Calculated properties

PBEsol+DMFT run on L10 CoPt in P4/mmm finished: Sommerfeld parameter γ = 45.28 mJ/(mol K²)
PBEsol+DMFT run on Sr2Cu2O5 in Pbam, -3% uniaxial strain along [001] finished: Sommerfeld parameter γ = 1.269 mJ/(mol K²)
PBEsol+DMFT run on RuCo₄NiIn₂ in R3̄m finished: Sommerfeld parameter γ = 154.72 mJ/(mol K²)
PBEsol+DMFT run on PrRhNiPbSb in P4/nmm finished: Sommerfeld parameter γ = 8.900 mJ/(mol K²)
PBEsol+DMFT run on NbC in Cmcm, on the lattice of NbB finished: Sommerfeld parameter γ = 2.706 mJ/(mol K²) [lab value: unstrained NbC (Fm-3m): Sommerfeld coefficient = 2.84 mJ/(mol K²) (nearly stoichiometric composition)]
PBEsol+DMFT run on Re₃Fe₂Co₃ in Pm finished: Sommerfeld parameter γ = 61.688 mJ/(mol K²)
PBEsol+DMFT run on ZrNi₂Si₂ in Fmmm finished: Sommerfeld parameter γ = 6.285 mJ/(mol K²)
PBEsol+DMFT run on Sc₃CoAu₂ in P4/mmm finished: Sommerfeld parameter γ = 11.532 mJ/(mol K²)
PBEsol+DMFT run on LaCoPt in Imma finished: Sommerfeld parameter γ = 16.026 mJ/(mol K²)
PBEsol+DMFT run on RhNiAs in F4̄3m finished: Sommerfeld parameter γ = 5.094 mJ/(mol K²)
PBEsol+DMFT run on FeIr₃ in P6₃/mmc (remark: not the ground state) finished: Sommerfeld parameter γ = 24.992 mJ/(mol K²)
PBEsol+DMFT run on Mg4RuZn3 in P4/mmm finished: Sommerfeld parameter γ = 8.088 mJ/(mol K²)